HfO2 (P42/nmc) by HSE => cell volume (6 atoms) 65.14 Å³, volume per atom 10.86 Å³